Simulation summary

compound  space group  case  functional  remark  defect formation energy at mid-gap [eV]
ordered Cd0.5Zn0.5Te  Cm, monoclinic  In_{Cd} center, site 2a at 0 0 0, in the growth that favours it most  r2SCAN+rVV10 with HSE06 band edges  further charges may be stable  0.23
SrZn2O3  Immm, orthorhombic  F_{O} center, site 2c at 0.5 0.5 0, in the growth that favours it most  r2SCAN with HSE06 band edges  -  0.21
ordered AgGa0.5Al0.5O2  P-3m1, trigonal  Si_{Ga} center, in equilibrium with the phases into which the crystal would decompose  r2SCAN with HSE06 band edges  -  0.83
Pb2O3  P21/c  Pb vacancy, site 4e at 0.39 0.74 0.85, in equilibrium with the phases into which the crystal would decompose  r2SCAN with HSE06 band edges  further charges may be stable; From another starting structure this defect rearranged the whole cell, so a lower form exists, its energies are upper limits, and its levels may be wrong  1.28
Cu2TiSe3  C2/m, monoclinic  Fe_{Cu} center, site 4i at 0.04 0 0.16, in the growth that favours it most  r2SCAN with HSE06 band edges  -  0.22
Sn2TeSe6  C2/m  Sn on Te's site, in the growth that favours it most  r2SCAN+rVV10 with HSE06 band edges  further charges may be stable  0.07
K2MgH4  I4/mmm  interstitial K, in equilibrium with the phases into which the crystal would decompose  r2SCAN with HSE06 band edges  -  1.57
orthorhombic Sc2Mo3O12  -  Sc_{Mo} center, site 8d at 0.14 0.4 0.38, in the growth that favours it most  r2SCAN with HSE06 band edges  -  5.88
KAuS5  Ibam, orthorhombic  H_{i} center, in the growth that favours it most  r2SCAN with HSE06 band edges  -  1.32
ordered Sr2.5Ca0.5AlO4F  Fmm2, orthorhombic  Si_{Al} center, in the growth that favours it most  r2SCAN with HSE06 band edges  -  -0.38
polar orthorhombic ZrO2  -  Sc_{Zr} center, in the growth that favours it most  r2SCAN with HSE06 band edges  further charges may be stable  -0.15
Cd2SeS  P-4m2  interstitial Se, in the growth that favours it most  r2SCAN+rVV10 with HSE06 band edges  -  1.62
AgHg2AlS4  I-42m, tetragonal  Hg_{Al} center, in the growth that favours it most  r2SCAN with HSE06 band edges  -  0.87
stannite Cu2ZnGeS4  I-42m, tetragonal  Li_{Zn} center, in the growth that favours it most  r2SCAN with HSE06 band edges  -  0.06
AgCuZnSiTe4  I-4, tetragonal  v_{Zn} center, in the growth that favours it most  r2SCAN+rVV10 with HSE06 band edges  further charges may be stable  0.19
MgCdSn2As4  I-4  As vacancy, in the growth that favours it most  r2SCAN+rVV10 with HSE06 band edges  further charges may be stable  1.72
Cs3B6H12Se4Br  P63mc  Br on Se's site, site 2b at 1/3 2/3 0.28, in equilibrium with the phases into which the crystal would decompose  r2SCAN with HSE06 band edges  -  1.88
PKU-5 (Al4B6O15)  -  N on O's site, site 9b at 0.15 0.12 0.86, in the growth that favours it most  r2SCAN with HSE06 band edges  further charges may be stable  2.84
Mg2HgZnS4  I-42m  Li on Zn's site, in the growth that favours it most  r2SCAN with HSE06 band edges  -  0.40
SrCuScSe2S  Cmcm, orthorhombic  v_{Cu} center, in the growth that favours it most  r2SCAN with HSE06 band edges  -  -0.10
CaGeO3 perovskite  Pnma, orthorhombic  Tm_{Ca} center, in the growth that favours it most  r2SCAN with HSE06 band edges  -  -0.71
ordered WSe0.5S1.5  Pm, monoclinic  Eu_{W} center, site 1a at 0 0 0, in the growth that favours it most  r2SCAN+rVV10 with HSE06 band edges  -  4.30
OsSbSe  P2_1/c, monoclinic  v_{Se} center, in the growth that favours it most  r2SCAN with HSE06 band edges  further charges may be stable  3.67
Tb7RhI12  R-3  Tb vacancy, site 3a at 0 0 0, in the growth that favours it most  r2SCAN+rVV10 with HSE06 band edges  further charges may be stable  0.16